Simulation summary

Task: estimate the r2SCAN meta-GGA result for tetragonal InZr2Y (space group No. 123).
Answer: interband ε2 (0.5 eV) 60, interband ε2 (0.75 eV) 48, interband ε2 (1 eV) 39, interband ε2 (1.25 eV) 36, interband ε2 (1.5 eV) 35 and interband ε2 (2 eV) 22

Q: What does HSE06 hybrid DFT give for Cl substituting for Te (site 2 of 2) in Y6As2PTe3 (space group P-1) (1 in 9)?
A: The density of states within about 0.4 eV of the Fermi level is 0.303 states/eV per atom.

Task: estimate the r2SCAN+rVV10 with HSE06 band edges result for Cmcm Pd3S(001) on P21/c XeF3(010) (remark: this method failed a lab check: a barrier's change between two metals on one substrate).
Answer: electron barrier 1.97 eV and hole barrier 2.26 eV

Q: What does r2SCAN+U give for BiMgCrO5 (space group P21/c)?
A: The quadrupole coupling size (Mg) is 4.47 MHz, the highest NQR line (Mg) is 1.29 MHz, the field gradient Vzz (Cr) is -7.42 ×10²¹ V/m², the field gradient's asymmetry (Cr) is 0.34, the quadrupole coupling size (Cr) is 26.9 MHz and the highest NQR line (Cr) is 13.7 MHz.

Task: estimate the r2SCAN meta-GGA result for the orthorhombic Co2ScCP(001) surface (space group No. 63) (top layer ScP, then Co and, on the other side, top layer Co, then C).
Answer: mean surface energy 2.30 J/m² and mean tensile surface stress averaged over directions 2.6 N/m

Task: estimate the r2SCAN+rVV10 with HSE06 band edges result for Sb on Ga's site in Ga4AlSb5 (space group R3m) (site 3a at 0 0 0) (remark: further charges may be stable).
Answer: zero phonon line (electron capture at charge +2) 0.74 eV, relaxation energy (electron capture at charge +2) 0.10 eV, mean phonon energy (electron capture at charge +2) 19 meV, lower bound on the Huang Rhys factor (electron capture at charge +2) 5.1, classical barrier to nonradiative capture (electron capture at charge +2) 1.09 eV and emission peak if radiative (electron capture at charge +2) 0.65 eV

Q: What does r2SCAN shifted to the HSE06 gap give for tetragonal Li2O2 (lithium peroxide) (space group No. 136)?
A: The refractive index at 589 nm (across c) is 1.62 and the refractive index at 589 nm (along c) is 1.44.

Task: estimate the AM05 result for orthorhombic B4PAsSb2 (space group No. 25).
Answer: calculated band gap 0.25 eV

Task: estimate the r2SCAN meta-GGA result for orthorhombic MnVC (space group No. 31).
Answer: density 6.11 g/cm³, energy above competing phases 154 meV/atom, cohesive energy 5.44 eV/atom and states at Fermi level 0.44 per eV per atom

Task: estimate the HSE06 + SOC result for orthorhombic Sn2MgO3 (space group No. 62).
Answer: undoped Seebeck coefficient with scattering by density of states (900 K) -319 μV/K

Task: estimate the r2SCAN meta-GGA result for Mg7Pt2Au2 (space group Imm2).
Answer: mass that the first step gives off as Mg 5.1 %

Task: estimate the r2SCAN shifted to the HSE06 gap result for cubic Al6Sr4O12S (space group No. 217).
Answer: refractive index at long wavelengths 1.64, electronic permittivity 2.68, refractive index at 589 nm 1.66, Abbe number 36, onset of direct absorption at 1 per μm 4.49 eV and calculated onset above band gap 0.04 eV

Q: What does HSE06 hybrid DFT give for the orthorhombic AgSrAsO4(112) surface (space group No. 63) (top layer O, then O, from the bulk band edges)?
A: The surface ionization energy is 6.24 eV.

Q: What does r2SCAN meta-GGA give for rhombohedral Zr2PTe (space group No. 160)?
A: The bulk modulus is 108 GPa.

Q: What does r2SCAN meta-GGA give for Zr5Ge4 (space group Pnma)?
A: The states at the Fermi level per eV per atom of its element (Zr 4d) is 0.62, the states at the Fermi level per eV per atom of its element (Ge 4s) is 0.008 and the states at the Fermi level per eV per atom of its element (Ge 4p) is 0.083.

Task: estimate the SCAN result for β-alumina (NaAl11O17).
Answer: formation energy -3.28 eV/atom

Q: What does r2SCAN meta-GGA give for orthorhombic Zn4AuLa (space group No. 63)?
A: The formation energy is -0.35 eV/atom.

Q: What does r2SCAN meta-GGA give for rock-salt barium monoxide?
A: The highest phonon frequency is 404 cm-1, the highest longitudinal phonon frequency at gamma is 404 cm-1, the mean phonon frequency is 159 cm-1, the Debye temperature of the mean phonon frequency is 304 K, the widest phonon gap is 0 cm-1 and the zero point energy is 29.5 meV/atom.
Experiment gives it a zone-centre LO phonon of 425 cm⁻¹ (cubic) and a Debye temperature of 291 K (NaCl structure, from elastic constants, from measured elastic constants).

Q: What does DFT (PBEsol) give for cubic CoFe2Ge (space group No. 216)?
A: The current weighted mean free path at 300 K is 11 nm and the currents spin polarisation towards the majority is 71 %.

Q: What does HSE06 hybrid DFT give for the (101) surface of Cu3PSe4 (space group I-42m) (ending in half a plane of Cu over Se and Cu, from the bulk band edges)?
A: The surface electron affinity is 4.09 eV.

Q: What does r2SCAN meta-GGA give for Sc4Pd2PtZn (space group R-3m) (remark: metallic, and in good metals electrons carry most of the heat)?
A: The bulk over shear modulus is 3.29, the longitudinal sound speed is 4.64 km/s, the transverse sound speed is 2.16 km/s, the mean sound speed is 2.43 km/s, the Debye temperature is 276 K and the minimum lattice thermal conductivity is 0.73 W/(m K).

Q: What does r2SCAN+U give for cobalt ludwigite (Co3O5B)?
A: The density is 5.36 g/cm³ and the energy above competing phases is 27 meV/atom.

Task: estimate the HSE06 hybrid DFT result for trigonal MgSr2RaSi2O8 (space group No. 164).
Answer: calculated band gap 6.41 eV

Task: estimate the r2SCAN+rVV10 result for C10H18O6 (space group P21/c).
Answer: electrons per atom (filled shells, C 2p) 2.7, band centre from the valence band top (filled shells, C 2p) -4.59 eV, electrons per atom (filled shells, H 1s) 0.6, band centre from the valence band top (filled shells, H 1s) -4.95 eV, electrons per atom (filled shells, O 2p) 4.8 and band centre from the valence band top (filled shells, O 2p) -3.48 eV

Task: estimate the r2SCAN meta-GGA result for the hexagonal PdMnGe(10-10) surface (space group No. 189) (top layer Mn, then Ge).
Answer: tensile surface stress averaged over directions 1.5 N/m

Q: What does r2SCAN meta-GGA give for orthorhombic IrY4Ge8 (space group No. 25)?
A: The mean interband ε2 from 800 to 2500 nm is 38.

Q: What does r2SCAN+rVV10 give for monoclinic InKP2S7 (space group No. 5)?
A: The nearest neighbours (P–S) is 2.01 Å, the nearest neighbours (In–S) is 2.60 Å and the nearest neighbours (K–S) is 3.36 Å.

Q: What does PBEsol + SOC give for hexagonal Sn3PdRh2Y3 (space group No. 189)?
A: The resistivity rise at 300 K is 0.35 % per K, the resistivity at 77 K is 6.0 μΩ cm, the resistivity of 8nm wire along best of three axes at 300 K is 24 μΩ cm, the current weighted mean free path at 300 K is 7.8 nm, the Drude lifetime at 300 K is 14 fs and the electronic thermal conductivity by Wiedemann Franz at 300 K is 24 W/(m K).

Q: What does DFT (PBEsol) give for orthorhombic TlV5 (space group No. 65)?
A: The density of states within about 0.4 eV of the Fermi level is 0.914 states/eV per atom.

Task: estimate the r2SCAN meta-GGA result for orthorhombic ScLa3O6 (space group No. 36).
Answer: electronic permittivity 4.11, ionic permittivity 13.7, refractive index 2.03, birefringence 0.021, reflectance below the gap 0.115 and electronic polarisability 19.8 Å³ per formula unit

Task: estimate the r2SCAN meta-GGA result for Ba3Sr3SSe3Te2 (space group Cm).
Answer: mean electronic relative permittivity 4.919 and long-wavelength refractive index (mean over directions) 2.218

Q: What does HSE06 hybrid DFT give for cubic Ta4ZnS8 (space group No. 216)?
A: The calculated least direct gap is 0.62 eV, the calculated band gap with spin-orbit coupling is 0.61 eV and the calculated least direct gap with spin-orbit coupling is 0.61 eV.